Computed values

compound & symmetry & system & theory & remark & result & expt. \\
\hline
Ag3AlGa2O6 & C2/m & - & MACE-MPA-0 (machine-learned potential) & - & lowest optical phonon at the zone centre (negative if imaginary) 90.59 cm⁻¹ & - \\
Ta$_{0.25}$Nb$_{0.75}$ON & P2$_1$/c, monoclinic & substitutionally disordered alloy & HSE06 hybrid DFT & - & computed band gap 2.80 eV & - \\
Cu$_2$ZnSiSe$_2$S$_2$ & C2, monoclinic & point defect v$_\text{S}$, under the most favorable growth conditions for the defect & r2SCAN with HSE06 band edges & further charges may be stable & formation energy with Fermi level in mid gap 1.92 eV & - \\
KTlAg2I4 & I222 & - & r2SCAN+rVV10 & - & volume 37.0 Å³/atom & - \\
La$_2$CoRu & P2$_1$/m, monoclinic & - & r2SCAN meta-GGA & - & resistivity times mean free path along worst axis 69.3 ×10⁻¹⁶ Ω m² & - \\
Cu4ZrS4 & I-42m & -1.6% biaxial strain in the (110) plane & r2SCAN meta-GGA & - & computed smallest direct gap 1.961 eV & - \\
Ta3Mo8 & C2/m & - & r2SCAN meta-GGA & - & volume 16.2 Å³/atom & - \\
IrSi (iridium monosilicide) & P2$_1$3, cubic & (110) surface & r2SCAN meta-GGA & - & surface energy 1.61 J/m2 & - \\
AuGaO$_2$ & P6$_3$/mmc, hexagonal & temperature: 300 & Boltzmann equation in the hybrid HSE06 & - & mean lattice thermal conductivity at 300 K by the Boltzmann equation in HSE06 23.67 W/(m K); lattice thermal conductivity in HSE06 at 300 K in the worst direction 19.79 W/(m K); ratio of the lattice thermal conductivity in HSE06 at 300 K in the best direction to that in the worst 1.6; mean width of the phonons, as a share of their frequency, in HSE06 at 300 K 1.5 %; share of the lattice thermal conductivity that is tunnelling between modes at 300 K by the Boltzmann equation in HSE06 0.66 % & - \\
CaMn(BO3)2 & R-3 & - & HSE06 hybrid DFT & - & sizes of the largest moments within atomic spheres (Mn) 2.67 μB & - \\
trigonal NiTe$_2$ (0001) on top of orthorhombic Sc$_2$S$_3$ (001) & - & - & r2SCAN+rVV10 with HSE06 band edges & this method failed a lab check: a barrier's change between two metals on one substrate & electron barrier 0.71 eV; hole barrier 1.23 eV & - \\
Ag$_2$HgSiTeS$_3$ & Cm, monoclinic & - & HSE06 hybrid DFT & - & computed least direct gap 1.33 eV & - \\
CoSO$_4$ (cobalt sulfate) & P3$_1$21, trigonal & - & r2SCAN+U & - & Curie Weiss temperature -6.4 K & CoSO4 (phase not stated): Curie-Weiss temperature -45 K (magnetic susceptibility) \\
CuAg$_5$Sn$_2$ & Pm, monoclinic & - & DFT (PBEsol) & - & volume 17.5 Å³/atom & - \\
ZnIn2VO6 & P1 & - & r2SCAN+U & - & rms displacement at 298 K (V, a) 0.066 Å; rms displacement at 298 K (V, b) 0.062 Å; rms displacement at 298 K (V, c) 0.067 Å; rms displacement at 298 K (O, a) 0.075 Å; rms displacement at 298 K (O, b) 0.077 Å; rms displacement at 298 K (O, c) 0.082 Å & - \\
NbVIr$_2$ & P4/mmm, tetragonal & - & r2SCAN meta-GGA & - & mean spins with what they induce (V) 1.55 μB & - \\
PbFePuO$_5$ & C2/c, monoclinic & - & r2SCAN+U & - & energy above hull 133 meV/atom; density 7.83 g/cm³ & - \\
Sc5Ru3 & P4/mmm & (001) surface & r2SCAN meta-GGA & on the first side of (001), next to Sc & barrier to splitting gaseous CH4 in r2SCAN 0.76 eV; transition-state energy for splitting CH4 in r2SCAN 0.76 eV & - \\
NbV$_2$S$_6$ & R$\bar{3}$, rhombohedral & - & HSEsol & - & net magnetic moment 0.33 μB/atom & - \\
spinel MnIn$_2$O$_4$ & - & - & r2SCAN+U shifted to the HSE06 gap & - & direct absorption at 589 nm 0.00 per μm; efficiency of an ideal solar cell 0.5 μm thick by direct absorption 13.3 % & - \\
ordered Ba$_{1.5}$Sr$_{0.5}$GeO$_4$ & P$\bar{3}$m1, trigonal & hole-type charge carriers & HSE06+SOC & The holes are so heavy that they may hop rather than move in bands, which the calculation assumes & Seebeck coefficient at 600 K (doping 1e+18 per cm³) 840 μV/K; Seebeck coefficient at 600 K (doping 1e+19 per cm³) 642 μV/K; Seebeck coefficient at 600 K (doping 1e+20 per cm³) 444 μV/K; Seebeck coefficient at 600 K (doping 1e+21 per cm³) 251 μV/K & - \\
La$_2$GeI$_2$ & P$\bar{3}$m1, trigonal & freestanding sheet, 1L & rVV10 & - & cleavage energy 0.27 J/m2 & - \\
MoPtNi$_4$ & F$\bar{4}$3m, cubic & point defect Zn$_\text{Ni}$, site fraction 1/16 & r2SCAN+rVV10 & - & density of states within about 0.4 eV of the Fermi level 0.934 states/eV per atom & - \\
Ba$_2$CuP$_2$ & C2/m, monoclinic & - & r2SCAN+rVV10 & - & interband onset 0.94 eV; sunlight absorbed by an opaque piece 63 %; daylight through a 10 nm film 40 %; width of hyperbolic range 0.00 eV; mean interband ε2 from 800 to 2500 nm 2.9 & - \\